According to r²SCAN shifted to the HSE06 gap, Y₂MgPtO₆ (space group P2₁/c, #14) has a refractive index in the long-wavelength limit of 2.12, a high-frequency relative permittivity of 4.50, a refractive index n (λ = 589 nm) of 2.17, a zero-frequency electronic birefringence Δn(0) of 0.046, a birefringence value (Δn) at λ = 589 nm of 0.050 and a constringence of 30.